First-principles data

Within HSE06, a (11-20)-oriented surface of CrMoF6 [R-3] (F termination above F and F, from the bulk band edges) is found to have an E_vac − E_VBM of 7.06 eV.
CsKAu2Se2 [Amm2] was studied in r²SCAN+rVV10, where its first-neighbor distance r(Au–Se) equals 2.43 Å, its first-neighbor distance r(K–Au) equals 3.41 Å and its first-neighbor distance r(Cs–Se) equals 3.49 Å.
Cs2Al2As2S [C2/m] (at p = 2 GPa) was studied in HSE06, where its theoretical direct band gap equals 2.487 eV.
CuGa3As2Se2 [P-4m2] was studied in r²SCAN+rVV10, where its D_calc equals 5.47 g/cc, its E_compound − E_competing phases equals 10 meV per atom and its cohesive energy Ec equals 3.59 eV/atom.